According to PBEsol with the coupling to phonons, cubic Laves phase YbAl2 has a Sommerfeld coefficient of 7.69 mJ/(mol K²). In experiments on it, the Sommerfeld coefficient is 17.01 mJ/(mol K²). At the PBEsol, harmonic, at constant volume level, Tb2GeTe (R-3m) shows a harmonic C_v(298 K) from PBEsol of 96.8 J/(mol K). According to PET-MAD, harmonic (on a structure that the potential relaxed and DFT didn't), magnesium rhodium boride (MgRh3B) (Pm-3m) has an upper-to-lower edge frequency ratio of the lowest phonon band gap (machine-learning potential, 1 if no gap) of 1.82, a zero-point energy from a machine-learned potential of 44.5 meV per atom, a S_vib (298 K, MLIP) of 151.0 J/(mol K), a harmonic vibrational heat capacity at T = 298 K using a machine-learning force field (MLFF) of 108.0 J/(mol K) and an octahedral tilt frequency ω_tilt (MLIP, negative if imaginary) of 60 cm^-1. At the r²SCAN, harmonic level, sodium scandium sulfide (NaScS2) (R-3m) shows a vibrational entropy S_vib at 298 K (r2SCAN) of 109.2 J/(mol K), a min. cell-doubling phonon freq. (r2SCAN, imaginary as negative) of 65 cm^-1, a highest zone-centre mode frequency from r²SCAN, neglecting LO–TO splitting of 345 cm^-1, a mean vibrational frequency from the r²SCAN functional of 210 cm^-1, a ZPVE (r²SCAN) of 39.0 meV per atom and a r²SCAN minimum phonon frequency (negative if imaginary, otherwise set to 0) of 0 cm^-1.